Simulation summary

Q: What does r²SCAN give for monoclinic SrCa3U2N6 in C2/m, no. 12?
A: The abs(m_spin) on U (SOC) is 0.78 Bohr magnetons.

Q: What does r2SCAN+rVV10 give for Hg2OI in C2/c?
A: The root-mean-square displacement of mercury atoms along a at 298 K is 0.128 Å, the root-mean-square displacement of mercury atoms along b at 298 K is 0.153 Å, the √⟨u_c²⟩ of Hg at 298 K is 0.174 Å, the root-mean-square displacement of oxygen atoms along a at 298 K is 0.116 Å, the root-mean-square displacement of oxygen atoms along b at 298 K is 0.128 Å and the √⟨u_c²⟩ of O at 298 K is 0.154 Å.

Task: estimate the r²SCAN result for monoclinic Hg3O2Cl2 in P2_1/c, no. 14.
Answer: elastic modulus c11 82.4 GPa, elastic modulus c12 48.0 GPa, elastic modulus c13 43.0 GPa, elastic modulus c22 83.8 GPa, elastic modulus c23 55.2 GPa and elastic modulus c33 88.4 GPa

Q: What does r²SCAN give for tetragonal BaPr2ZnO5 in I4/mcm, no. 140?
A: The energy separation ΔE to the next valence band is 0.00 eV.

Task: estimate the r2SCAN+rVV10 result for P-6m2 InSe(0001) on Pm-3m SrZrO3(100).
Answer: separation work 0.38 J/m^2, shortest nearest-neighbor distance across the interface 3.03 Å and interface dipole potential -0.01 eV

Task: estimate the HSE result for the Mg–Mg complex (Mg_Al–Mg_Al) in rhombohedral LaAlO3 (remark: the host may rearrange around Mg_Al–Mg_Al(+1); a level of Mg_Al–Mg_Al may be missing).
Answer: total magnetization for charge state q = +1 1 Bohr magnetons

Task: estimate the r2SCAN+rVV10 shifted to the HSE06 gap result for monoclinic Cs2ReI4Cl2 in C2/m, no. 12.
Answer: calculated absorption onset relative to the band gap 0.22 eV, lowest photon energy with direct absorption coefficient α_dir ≥ 10 μm⁻¹ 2.54 eV, α_dir(589 nm) 0.00 per μm and photovoltaic efficiency limit of a 0.5 μm film from direct optical transitions 12.2 %

Q: What does r²SCAN give for cubic Sc2RuSn in F-43m, no. 216?
A: The bulk modulus is 125 GPa.

Task: estimate the r²SCAN result for hexagonal KZn(CO3)F in P-6c2, no. 188 (evaluated at temperature T = 300 K).
Answer: a-axis lattice thermal conductivity of a single 100 nm grain 1.0 W m-1 K-1 and intragrain lattice thermal conductivity along b for a grain size of 100 nm 1.0 W m-1 K-1

Task: estimate the HSE result for monoclinic Sr2CoO3Cl in P2_1/m, no. 11.
Answer: optical dielectric constant 4.24, refr. index 2.06, birefringence magnitude 0.168, reflectance in the transparent region below the gap 0.120 and electronic polarizability 13.6 Å³ per formula unit

Q: What does GGA-PBEsol give for tetragonal Fe4Ga3 in I4/mmm, no. 139?
A: The min. optical phonon freq. at Γ (imag. as negative) is 108.9 cm-1.

Task: estimate the r²SCAN result for orthorhombic V6GaAl5 in Immm, no. 71.
Answer: elastic modulus c44 162 GPa, elastic modulus c55 123 GPa and elastic modulus c66 56.3 GPa